According to r²SCAN, rhombohedral Mg2Sc3CrS8 (R-3m) has a unit cell volume (hexagonal axes, 42 atoms) of 879.5 Å³. According to HSE, tetragonal ZrVSn (I4/mmm) has a unit cell volume (Z = 4) of 231.8 Å³. According to GGA-PBEsol, hexagonal MoN (P63/mmc) has a cell volume (8 atoms) of 78.47 Å³. At the WC level, monoclinic CsRbLi3I5 (Cm) shows a cell volume (20 atoms) of 726.5 Å³ and a volume per atom of 36.33 Å³. At the MACE-MPA-0 (machine-learned potential) level, orthorhombic Fe4Co6MnPdNi4 (Fmmm) shows a conventional cell volume of 745.9 Å³ and a number of atoms in the cell of 64. At the r²SCAN level, AgCuAl (Fmmm) shows a conventional cell volume of 368.8 Å³, a number of formula units Z of 8 and a volume per atom of 15.37 Å³. At the vdW-DF2 level, orthorhombic GeN (Pnnm) shows a unit cell volume of 127.8 Å³, a number of formula units Z of 4 and a volume per atom of 15.98 Å³. At the r2SCAN+U level, triclinic Ba11BiCu6W6O36 (P1) shows a unit cell volume (60 atoms) of 828.6 Å³. At the r2SCAN+D3(BJ) level, cubic CsAlH4 (F-43m) shows a unit cell volume (24 atoms) of 491.2 Å³. According to PET-OMat-S (machine-learned potential), InGaAl2N4 (P-42m) has a conventional cell volume of 97.14 Å³ and a number of formula units Z of 1. According to r2SCAN+U, orthorhombic ZnNiTiO4 (Imma) has a conventional cell volume of 297.1 Å³ and a number of atoms in the cell of 28. At the r2SCAN+rVV10 level, tetragonal AgIn5Se8 (P-42m) shows a cell volume V of 396.3 Å³ and a number of formula units Z of 1.